Computed values

Crystal & Functional & Remark & Allen-Feldman thermal conductivity at 300 K [W/(m K)] & Thermal diffusivity at 300 K [mm²/s] \\
\hline
amorphous Si89Ba11 oxide & r²SCAN+rVV10 & a learned potential made the glass; this method failed its lab check; its conductivities tend to be low & 0.808 & 0.483 \\
amorphous Si39Hf36Al25 oxide & r²SCAN+rVV10 & a learned potential made the glass; this method failed its lab check; its conductivities tend to be low & 0.680 & 0.321 \\